First-principles data

compound & symmetry & system & functional & remark & result \\
\hline
RuPt₃Ni₂ & P3m1, trigonal & - & LAK & - & density of states within about 0.2 eV of the Fermi level 0.948 states/eV per atom; spin polarisation near the Fermi level -30.26 %; largest spin moment on one atom 1.390 μB \\
Ta4GeB2As & P-6m2 & - & r2SCAN & - & volume 15 Å³ per atom \\
SrPt₂SnSb & P4/nmm, tetragonal & - & r2SCAN & - & electrons per atom (filled shells, Pt 5d) 9.2; band centre from the Fermi level (filled shells, Pt 5d) -3.52 eV; electrons per atom (filled shells, Sn 5s) 1.5; band centre from the Fermi level (filled shells, Sn 5s) -7.82 eV; electrons per atom (filled shells, Sn 5p) 2.9; band centre from the Fermi level (filled shells, Sn 5p) -3.36 eV \\
LiZnInF6 & P42nm & - & r2SCAN & - & nearest neighbours (Zn–F) 2.02 Å; nearest neighbours (Li–F) 2.03 Å; nearest neighbours (In–F) 2.08 Å \\
CaMgTe2 & Pmmn & - & r2SCAN+rVV10 & - & distance to the next valence band 0.02 eV \\
SrZnAsO & P3̄m1, trigonal & - & r2SCAN & - & rms displacement along one axis (Sr, 0 K) 4.0 pm; rms displacement along one axis (Sr, 300 K) 9.2 pm \\
La2NiN & Cmcm & - & r2SCAN & - & shear modulus 36 GPa; Young's modulus 95 GPa \\
Ca₄Ir₇Sb₆ & Im3̄m, cubic & - & r2SCAN & - & phonon energy below which half of the resistivity at 77 K lies 12 meV \\
Mn₂RhGe & F4̄3m, cubic & - & r2SCAN & - & plasma frequency 4.37 eV; rms Fermi velocity 5.01 ×10⁵ m/s; resistivity times mean free path 13.1 ×10⁻¹⁶ Ω m²; spin polarisation of current -12 % \\
Pt₃Ni₄Cu & I4/mmm, tetragonal & P = 15 GPa & HSE06 & doubtful & volume 12 Å³ per atom \\
CoPdP & P4/nmm, tetragonal & - & WC & - & density of states within about 0.2 eV of the Fermi level 0.256 states/eV per atom \\
ZrTi₂Se₆ & C2/m, monoclinic & nanosheet, 2-layer & r2SCAN+D3(BJ) & - & cleavage energy 0.4 J/m² \\
Lu₂ReC₂ & Pnma, orthorhombic & - & r2SCAN & - & formation energy -0.6 eV per atom \\
CsKLi2Se2 & P4mm & - & PET-MAD-S 1.6 (machine-learned potential) & - & shear modulus (Hill average) 11.45 GPa; Young's modulus (Hill average) 28.18 GPa; elastic constant C11 43.86 GPa; elastic constant C12 6.50 GPa; elastic constant C13 11.79 GPa; elastic constant C33 18.72 GPa \\
KLuGeSe₃ & P2₁/m, monoclinic & - & r2SCAN+rVV10 & - & band centre from the valence band top (filled shells, Ge 4s) -7.36 eV; electrons per atom (filled shells, Ge 4p) 2.2; electrons per atom (filled shells, Se 4p) 4.7; band centre from the valence band top (filled shells, Se 4p) -2.44 eV \\
orthorhombic BeSiN₂ & - & V_Si defect, optimal growth conditions for forming the defect & r2SCAN with HSE06 band edges & - & formation energy with Fermi level at valence band top (charge +4) 2.23 eV; formation energy with Fermi level at valence band top (charge +3) 2.88 eV; formation energy with Fermi level at valence band top (charge +2) 3.86 eV; formation energy with Fermi level at valence band top (charge +1) 6.33 eV; formation energy with Fermi level at valence band top (charge -3) 17.22 eV; formation energy with Fermi level at valence band top (charge -4) 21.77 eV \\
Ba₅Sb₂OTe & P4/mmm, tetragonal & - & N12 & - & formation energy -1.4 eV per atom \\
Mn₂Ga₂Se₅ & - & nanosheet, bilayer, parallel stacking, Se over Se & rVV10 & - & density of states within about 0.2 eV of the Fermi level 0.282 states/eV per atom; largest spin moment on one atom 4.260 μB; binding energy of the two layers 0.228 J/m² \\
PdSe₂Br₆ & P1̄, triclinic & - & r2SCAN+rVV10 & - & mean Bader charge (Pd) 0.35 e; mean Bader charge (Se) 0.49 e; mean Bader charge (Br) -0.22 e \\
AlAsSSe₃ & P1, triclinic & +1.6% [010] uniaxial strain, lateral dimensions fixed & OFR2 & - & energy relative to the unstrained cell 0.503 meV/atom; uniaxial stress, positive in tension 0.507 GPa \\
Mo3Ge on Si(001) & - & - & r2SCAN with HSE06 band edges & - & electron barrier 0.68 eV; hole barrier 0.44 eV \\
ZnRhF6 & R-3 & +1.6% biaxial strain in the (0001) plane & SevenNet-0 (machine-learned potential) & - & lowest optical phonon at the zone centre (negative if imaginary) 96.61 cm⁻¹ \\
Gd3Ir & Pnma & - & r2SCAN & - & formation energy -0.5 eV per atom \\
LiNbTe₃O₁₂ & P2, monoclinic & - & r2SCAN & - & field gradient Vzz (Li) -0.172 ×10²¹ V/m²; field gradient's asymmetry (Li) 0.49; quadrupole coupling size (Li) 0.167 MHz; highest NQR line (Li) 0.087 MHz; field gradient Vzz (Nb) -1.65 ×10²¹ V/m²; field gradient's asymmetry (Nb) 0.79 \\